First-principles data

compound, symmetry, theory, result
Cr2AlGaS6, Cm, DFT (LDA), unit cell volume 361.2 Å³; number of formula units Z 2
BaPd₂Au, "R-3m, rhombohedral", DFT (PBEsol), "unit cell volume (hexagonal axes, 12 atoms) 287.4 Å³"